Calculated properties

compound & symmetry & case & method & mean nearest-neighbor separation [Å] & shortest center-to-vertex distance in the Se coordination polyhedron [Å] & longest Se–X distance (X = first-shell neighbor) [Å] \\
\hline
2H-niobium(IV) selenide & P6$_{3}$/mmc & +4.5% (0001) biaxial strain, out-of-plane dimension fixed & r²SCAN+D3(BJ) & 2.639 & 2.639 & 2.639 \\